{"compound": "hexagonal molybdenum disulfide", "space_group": "#187", "method": "HSE06+D3", "total spin moment per formula unit [μB]": 0.00}
{"compound": "tetragonal BiCu3Se4 (bismuth copper selenide)", "space_group": "#121", "method": "r2SCAN+rVV10", "net magnetic moment [μB/formula unit]": 0.00}
{"compound": "tetragonal Sc-Cu-Al compound ScCuAl4", "space_group": "#123", "method": "r2SCAN", "total magnetic moment [μB/formula unit]": 0.00}
{"compound": "hexagonal Hf-Cu-Sn compound HfCuSn", "space_group": "#186", "method": "r2SCAN", "net moment per formula unit [μB]": 0.00}
{"compound": "cubic cerium hexaboride", "space_group": "#221", "method": "WC", "remark": "other calculations of this phase find no net moment", "magnetic moment [μB/formula unit]": 1.36}
{"compound": "monoclinic Sc2V2O7 (scandium vanadium oxide)", "space_group": "#12", "method": "r2SCAN", "net moment [μB/formula unit]": 2.00}
{"compound": "tetragonal Ir-Ni compound IrNi4", "space_group": "#139", "method": "HSE12s", "net magnetic moment per f.u. [μ_B]": 4.29}
{"compound": "rhombohedral InVMoO7 (indium vanadium molybdenum oxide)", "space_group": "#160", "method": "r2SCAN", "magnetic moment [μB/formula unit]": 0.00}
{"compound": "Ba2Ir2Sn", "space_group": "C2/c", "method": "r2SCAN", "total spin moment [μB per formula unit]": 0.00}
{"compound": "LiBa2OsO6", "space_group": "Fm-3m", "method": "r2SCAN", "total spin moment per formula unit [μB]": 1.0}
{"compound": "Y2Mn3OsSi4", "space_group": "P-4m2", "method": "PBEsol+SOC", "remark": "another spin order may be lower", "net magnetic moment [μB per formula unit]": 5.86}
{"compound": "BaFe4InO7", "space_group": "F-43m", "method": "r2SCAN", "remark": "not the ground state", "magnetic moment [μB/formula unit]": 17.00}